Computed values

1. sinoite (disilicon dinitride oxide), C$_\text{N}$–Al$_\text{Si}$ center: HSE06 E$_b$ (positive = bound) for Fermi level in the middle of the gap -0.97 eV, E$_b$ (positive = bound) for Fermi level at the conduction band minimum -1.49 eV, E$_b$ (positive = bound) for neutral defects 0.11 eV
2. tetragonal rutile tin(IV) oxide, Sb$_\text{Sn}$–In$_\text{Sn}$ center: r2SCAN E$_b$ (positive = bound) for (In$_\text{Sn}$–Sb$_\text{Sn}$)$^{0}$ from In$_\text{Sn}^{-1}$ + Sb$_\text{Sn}^{+1}$ 0.53 eV
3. bixbyite In2O3 (Ia-3), C on O's site next to interstitial F: r2SCAN (remark: C_O–F_i(+3) can rearrange into a lower defect; C_O–F_i(+3) may not be converged; the host may rearrange around C_O(+4); F_i can rearrange into a lower defect) E$_b$ (positive = bound) for (C$_\text{O}$–F$_\text{i}$)$^{+3}$ from C$_\text{O}^{+4}$ + F$_\text{i}^{-1}$ 1.27 eV
4. zinc monoxide, Vac$_\text{Zn}$–S$_\text{O}$ center: HSE06 (remark: S_O–v_Zn can rearrange into a lower defect) E$_b$ (positive = bound) for (S$_\text{O}$–Vac$_\text{Zn}$)$^{+1}$ from S$_\text{O}^{0}$ + Vac$_\text{Zn}^{+1}$ 2.95 eV, E$_b$ (positive = bound) for (S$_\text{O}$–Vac$_\text{Zn}$)$^{0}$ from S$_\text{O}^{0}$ + Vac$_\text{Zn}^{0}$ 2.22 eV, E$_b$ (positive = bound) for (S$_\text{O}$–Vac$_\text{Zn}$)$^{-2}$ from S$_\text{O}^{0}$ + Vac$_\text{Zn}^{-2}$ 0.69 eV